Calculated properties

At the r²SCAN+U level, monoclinic LaO6Ti3 (Cc) shows a calculated minimum vertical gap between the valence and conduction bands of 1.31 eV.
According to DFT-HSE06, monoclinic Ca4Mg[B4O6(OH)6](CO3)2 (C2/m) has a calculated minimum vertical gap between the valence and conduction bands of 6.93 eV and a calculated band gap in the presence of spin-orbit coupling of 6.74 eV.